Calculated properties

At the DFT-r2SCAN level, Mo₃B [Cmcm, no. 63] shows a spin polarisation of the current, negative for the minority spin of 0.00 %, a lowest plasma frequency of any direction of 3.85 eV, a highest plasma frequency of any direction of 4.87 eV, a resistivity times mean free path of 11.1 10⁻¹⁶ Ω m², a resistivity times mean free path, along the best axis of 9.2 10⁻¹⁶ Ω m² and a resistivity times mean free path, along the worst axis of 14.3 10⁻¹⁶ Ω m². According to DFT-r2SCAN, CaN4 [P4/mbm] has a spin polarisation of the current, negative for the minority spin of 0.00 %, a lowest plasma frequency of any direction of 2.35 eV, a highest plasma frequency of any direction of 3.26 eV, a resistivity times mean free path of 18.9 10⁻¹⁶ Ω m², a resistivity times mean free path, along the best axis of 16.0 10⁻¹⁶ Ω m² and a resistivity times mean free path, along the worst axis of 29.8 10⁻¹⁶ Ω m². At the DFT-r2SCAN level, AuSb [Fm-3m, no. 225] shows a spin polarisation of the current, negative for the minority spin of 0.00 %, a lowest plasma frequency of any direction of 9.98 eV, a highest plasma frequency of any direction of 9.98 eV, a resistivity times mean free path of 7.0 10⁻¹⁶ Ω m², a resistivity times mean free path, along the best axis of 7.0 10⁻¹⁶ Ω m² and a resistivity times mean free path, along the worst axis of 7.0 10⁻¹⁶ Ω m². At the r2SCAN+rVV10 level, In₃Se₂S₂ [R-3m, no. 166] shows a spin polarisation of the current, negative for the minority spin of 0.00 %, a root-mean-square Fermi velocity of 8.64 10⁵ m/s, a lowest plasma frequency of any direction of 1.13 eV, a resistivity times mean free path of 37.0 10⁻¹⁶ Ω m², a resistivity times mean free path, along the best axis of 25.7 10⁻¹⁶ Ω m² and a resistivity times mean free path, along the worst axis of 302.6 10⁻¹⁶ Ω m².